DFT results

We ran r²SCAN on the (001) surface of Co1 Si1 Ti1 (Pnma, No. 62) (Co-terminated, with Si beneath) and found that its surface energy is 2.7 J m⁻².
When Be1 Mn1 S3 Tl1 (Cmcm, No. 63) is calculated with r²SCAN shifted to the HSE06 gap, the long-wavelength limit of the optical refractive index n_∞ is 2.83, the ε_∞ is 8.00, the refractive index at 589 nm is 3.14, the birefringence in the long-wavelength limit is 0.370, the birefringence value (Δn) at λ = 589 nm is 0.588 and the direct absorption onset at α = 1 μm⁻¹ is 1.30 eV.
We ran r²SCAN+U on Fe3 O16 P4 V1 (Pm, No. 6) and found that its calculated smallest direct band-gap energy E_g,dir is 1.28 eV.
When ordered MnFeCoGa0.5Al0.5 (P-4m2, No. 115) is calculated with r²SCAN, the σ_abs/V for a small spherical nanoparticle in water at λ = 400–700 nm is 13 μm²/μm³ and the σ_abs/V for a small spherical nanoparticle in water at λ = 700–1350 nm is 3.6 μm²/μm³.
When Na2(BF4)F (I41/amd) is calculated with r²SCAN, the average volume per atom is 13 Å³ per atom.
We ran r²SCAN+U on F6 Li1 Mo1 Pb1 (P-31c, No. 163) and found that its magnetisation μ_0M is 0.26 T.
We ran r²SCAN+U on Am1 Cr1 Eu1 O6 Sn1 (F-43m, No. 216) and found that its L* value is 46, its a* value is -1, its b* value is -3 and its C* (CIELAB color) is 3.
When Ni3 P1 (P4_2/n, No. 86) is calculated with r²SCAN, the minimum nickel–phosphorus bond distance d_min is 2.20 angstrom.
When Cl1 Gd1 O3 Ti1 (C2/m, No. 12) is calculated with r²SCAN, the size of the Ti NMR quadrupolar coupling C_Q is 23.0 MHz, the maximum titanium nuclear quadrupole resonance (NQR) frequency is 4.82 MHz, the principal EFG component V_zz at the Cl site is 1.02 ×10²¹ V/m², the (V_xx − V_yy)/V_zz at the Cl site is 0.99, the size of the Cl NMR quadrupolar coupling C_Q is 2.01 MHz and the maximum chlorine nuclear quadrupole resonance (NQR) frequency is 1.16 MHz.
When As2 Ba1 Cd1 Sr1 (Cmc2_1, No. 36) is calculated with r²SCAN+rVV10, the ⟨q_Bader⟩(Ba) is 1.33 e, the ⟨q_Bader⟩(Sr) is 1.39 e, the ⟨q_Bader⟩(Cd) is 0.27 e and the ⟨q_Bader⟩(As) is -1.49 e.
When orthorhombic BaPbO3 is calculated with r²SCAN, the mean Bader atomic volume of barium is 23.2 Å3, the mean Bader atomic volume of lead is 13.4 Å3 and the mean Bader atomic volume of oxygen is 14.1 Å3.
We ran r²SCAN on Ir2 Li1 Mg2 Zn3 (C222, No. 21) and found that its density is 9.234 g/cm3, its average nearest-neighbour interatomic distance is 2.680 angstrom, its unit cell dimension a is 5.473 angstrom, its unit-cell edge length b is 7.645 angstrom, its lattice constant c is 5.468 angstrom and its average distance from Zn to its 12 nearest neighbors is 2.725 angstrom.
We ran r²SCAN on Co4 Zn3 (I4/mmm, No. 139) and found that its σ_abs/V for a small spherical nanoparticle in water at λ = 400–700 nm is 17 μm²/μm³ and its σ_abs/V for a small spherical nanoparticle in water at λ = 700–1350 nm is 4.3 μm²/μm³.
When chalcopyrite BeSnAs2 is calculated with ensemble Monte Carlo (on r²SCAN's valleys corrected by HSE06) (remark: with couplings borrowed from higher states), the drift velocity of electrons in an electric field of 100 kV/cm is 0.76 10⁷ cm/s.
When Cu3Zn3Te2O12 (I213) is calculated with r²SCAN, the magnitude of m_s(Cu) with SOC is 0.68 μB.
When Ag1 Ba2 Cu1 (Amm2, No. 38) is calculated with r²SCAN, the bare conduction-electron plasma energy E_p is 3.58 eV, the lowest of the three principal unscreened plasma energies is 2.93 eV, the lowest-energy plasmon is 5.59 eV, the plasmonic quality factor −ε_1/ε_2 at 633 nm is 0.72, the solar-weighted absorptance of an optically thick sample is 43 % and the visible light transmittance of a 10 nm film is 47 %.
We ran r²SCAN on kurgantaite (SrCaB5O9Cl·H2O) and found that its u_rms(Sr) along a at 298 K is 0.081 angstrom, its r.m.s. amplitude of vibration of strontium parallel to the b axis at 298 K is 0.126 angstrom, its Sr c-axis RMS displacement at 298 K is 0.085 angstrom, its u_rms(Ca) along a at 298 K is 0.083 angstrom, its r.m.s. amplitude of vibration of calcium parallel to the b axis at 298 K is 0.099 angstrom and its Ca c-axis RMS displacement at 298 K is 0.091 angstrom.
We ran HISS on Cr1 Rb1 S2 (R3m, No. 160) and found that its highest spin magnetic moment among all atomic sites is 3.069 μB.
When Co1 Pt7 (Fm-3m, No. 225) is calculated with EAM (force field), the bulk modulus B_0 is 290 GPa.
When LaIr2Zn2B (P4/mmm) is calculated with PBEsol, the wavenumber of the lowest-lying optical phonon at the Brillouin zone centre (negative if imaginary) is 36.27 cm^-1, the ρ_ph(300 K) in the ab plane is 26.63 uOhm cm, the ρ_c (phonon-limited, 300 K) is 20.85 uOhm cm, the λ_ep is 0.150 and the electron mean free path at room temperature is 14.33 nm.
When La1 Ni1 (Cmcm) is measured, the formation enthalpy is -49.6 kJ/mol, or -0.257 eV/atom (298 K, high temperature calorimetry). When La1 Ni1 (Cmcm, No. 63) is calculated with vdW-DF3-opt2, the formation energy per atom is -0.4 eV per atom.
When fluorite-type PrH2(110) on orthorhombic InGaN2(100) [wurtzite (11-20)] is calculated with r²SCAN+rVV10, the minimum atom–atom distance between film and substrate is 1.97 angstrom and the dipole potential step across the interface is -1.99 eV.
We ran TASK on Sr2LiAgIn4Sn2 (Amm2) (1 + 1 superlattice) and found that its calculated energy band gap is 0.0 eV.
We ran r²SCAN on the (01-12) surface of Ir1 O6 Sr3 (R-3, No. 148) (Sr-terminated, with 2 O, Sr and 2 O beneath, from the bulk band edges) and found that its E_vac − E_CBM is 2.9 eV.
We ran r²SCAN on Co1 In1 Sb1 (F-43m, No. 216) and found that its mean Bader atomic volume of cobalt is 14.5 Å3, its mean Bader atomic volume of indium is 19.0 Å3 and its mean Bader atomic volume of antimony is 25.2 Å3.
We ran HSE06 on As3 Ga2 In4 P3 (Pmm2, No. 25) and found that its formation energy per atom is -0.4 eV per atom.
We ran r²SCAN on B1 AgBr and found that its minimum silver–bromine bond distance d_min is 2.89 angstrom.
We ran PBEsol on BeZn2S3 (Imm2) (remark: without LO-TO splitting) and found that its maximum zone-center phonon frequency (no LO-TO splitting) is 545 cm^-1.
We ran r²SCAN on the (110) surface of Al1 Cu1 Se4 Zn2 (I-42m, No. 121) and found that its surface energy is 0.5 J m⁻².
When Se1 Ti3 (Cmcm, No. 63) is calculated with r²SCAN, the unit cell dimension a is 3.410 angstrom, the unit-cell edge length b is 9.531 angstrom, the lattice constant c is 8.016 angstrom, the density is 5.674 g/cm3 and the average nearest-neighbour interatomic distance is 2.589 angstrom.
We ran HSE06 on ordered Ba0.5Ca0.5O2 (C2/m, No. 12) and found that its calculated smallest direct band-gap energy E_g,dir is 4.98 eV.
When Bi1 F6 La1 (Amm2, No. 38) is calculated with r²SCAN shifted to the HSE06 gap with spin–orbit coupling, the long-wavelength limit of the optical refractive index n_∞ is 1.75, the ε_∞ is 3.07, the refractive index at 589 nm is 1.78, the birefringence in the long-wavelength limit is 0.041, the birefringence value (Δn) at λ = 589 nm is 0.042 and the Abbe number V_d is 42.